formula & symmetry & case & theory & result \\
\hline
YAu$_3$ & Pmmn & (001) face & RPBE & energy of oxygen adsorption with the revised Perdew–Burke–Ernzerhof (RPBE) functional 0.73 eV; energy of adsorption of CO (GGA-RPBE) -0.45 eV; RPBE adsorption energy difference ΔE_O − ΔE_CO 1.18 eV \\
FeNi$_2$ & Immm & (101) face, slab: large & RPBE & energy of oxygen adsorption with the revised Perdew–Burke–Ernzerhof (RPBE) functional 0.04 eV \\
LaCuPd$_2$S$_4$ & P4$_2$/mmc & (100) face & RPBE & energy of oxygen adsorption with the revised Perdew–Burke–Ernzerhof (RPBE) functional 1.22 eV; energy of adsorption of CO (GGA-RPBE) -1.04 eV; RPBE adsorption energy difference ΔE_O − ΔE_CO 2.27 eV \\